First-principles data

Task: estimate the DFT-r2SCAN result for Ba2Mg9Al3 in C2/c.
Answer: PDOS(E_F) of barium 5d orbitals per eV per atom of Ba 0.72 and PDOS(E_F) of aluminum 3p orbitals per eV per atom of Al 0.35

Q: What does DFT-r2SCAN give for Sc3TiTa3N8 in R-3m, No. 166?
A: The ρλ along the worst axis is 21.2 ×10⁻¹⁶ Ω m².

Task: estimate the r2SCAN+rVV10 with HSE06 band edges result for a CsCl-type ThTe(100) contact on tetragonal WO3(001) (remark: this method failed a lab check: a barrier's change between two metals on one substrate).
Answer: Schottky barrier height for electrons -1.02 eV and Schottky barrier height for holes 2.68 eV

Task: estimate the DFT-r2SCAN result for DyNiB4 in I4/mmm, No. 139.
Answer: pressure derivative of the highest mode frequency 7.6 cm-1/GPa, mode Grüneisen parameter of the highest-frequency phonon 1.32, lowest Grüneisen parameter among modes from 50 cm-1 upward 0.38 and B_0 198 GPa

Q: What does r2SCAN with HSE06 band edges give for a Mg-on-Sb substitution (Mg_Sb) in Sb2(SO4)3 in P2_1/c, No. 14 (4e site, x = 0.35, y = 0.06, z = 0.78, in the growth limit that most favours the defect) (remark: further charges may be stable)?
A: The ΔH_f (E_F = E_VBM + E_g/2) is -0.04 eV.

Q: What does r2SCAN+rVV10 with HSE06 band edges give for the Se vacancy (V_Se) in Sn2P2Se6 in P2_1/c, No. 14 (4e site, x = 0.1, y = 0.19, z = 0.94, in the growth limit that most favours the defect)?
A: The ΔH_f (E_F = E_VBM + E_g/2) is 0.52 eV.

Q: What does DFT-r2SCAN give for a (100) film of Fe2O3 (about 10 Å thick, with Co for the outermost Fe) (remark: doubtful: the cell isn't fully relaxed)?
A: The net magnetic moment μ is 1.07 Bohr magnetons per atom.

Task: estimate the DFT-r2SCAN result for RuGa in C2/m, No. 12.
Answer: plasma frequency 4.21 eV, Fermi velocity v_F (rms) 5.24 ×10⁵ m/s, ρ·λ 15.7 ×10⁻¹⁶ Ω m², min. plasma freq. 3.14 eV, largest intraband plasma frequency 5.18 eV and electrical resistivity times electron mean free path (ρ·λ) for transport along the best axis 11.1 ×10⁻¹⁶ Ω m²